Task: estimate the HSE06 result for the Sb_{Ge}-V_{Ge} complex in argutite (GeO2).
Answer: metastable E(-/2-) - E_VBM 1.37 eV and metastable E_CBM - E(-/2-) 2.37 eV

Task: estimate the r²SCAN result for a Si_{Al} center in alpha-Al2O3 (#167).
Answer: metastable E(+/0) - E_VBM 6.78 eV and metastable acceptor ionization energy (0/-) 5.79 eV

Task: estimate the HSE06 result for the W_{Hf}-Y_{Hf} complex in ordered Hf0.5Zr0.5O2 (#7) (an ordered alloy) (remark: some electrons of W_Hf–Y_Hf(-4) may be the host's own).
Answer: metastable E(3-/4-) - E_VBM 5.01 eV and metastable E_CBM - E(3-/4-) 0.57 eV

Q: What does PBE0 give for a Sn_{Hf} center in monoclinic HfO2?
A: The metastable acceptor ionization energy (0/-) is 5.17 eV and the metastable E(-/2-) - E_VBM is 4.71 eV.

Q: What does HSE06 give for the F_{C}-Si_{C} complex in 4H-CSi?
A: The metastable E(3+/2+) - E_VBM is 0.83 eV, the metastable E_CBM - E(3+/2+) is 2.31 eV, the metastable E(2+/+) - E_VBM is 0.21 eV and the metastable E_CBM - E(2+/+) is 2.93 eV.

Task: estimate the HSE06 result for Zr on Si's site next to interstitial Na in α-quartz SiO2 (P3221).
Answer: metastable E(+/0) - E_VBM 6.47 eV and metastable donor ionization energy (+/0) 1.31 eV

Q: What does HSE06 give for F on O's site next to a vacancy of Si in ZrSiO4 (I41/amd) (remark: F_O–v_Si can rearrange into a lower defect)?
A: The metastable acceptor ionization energy (0/-) is 2.92 eV, the metastable E_CBM - E(0/-) is 3.53 eV, the metastable E(-/2-) - E_VBM is 2.52 eV, the metastable E_CBM - E(-/2-) is 3.93 eV, the metastable E(2-/3-) - E_VBM is 2.52 eV and the metastable E_CBM - E(2-/3-) is 3.93 eV.

Task: estimate the HSE06 result for the V_{Se}-H_{i} complex in zincblende SeZn (#216).
Answer: metastable acceptor ionization energy (0/-) 1.56 eV and metastable E_CBM - E(0/-) 0.85 eV

Task: estimate the r²SCAN result for a H_{i} center in cubic O3Y2 (#206).
Answer: metastable E(+/0) - E_VBM 4.14 eV and metastable acceptor ionization energy (0/-) 1.19 eV

Task: estimate the PBE0 result for C on O's site next to Zn on In's site in bixbyite In2O3 (Ia-3).
Answer: metastable E(4+/3+) - E_VBM 0.86 eV

Task: estimate the HSE06 result for Mg on Zr's site next to Si on Zr's site in monoclinic ZrO2 (P21/c).
Answer: metastable E(-/2-) - E_VBM 1.29 eV and metastable E_CBM - E(-/2-) 3.91 eV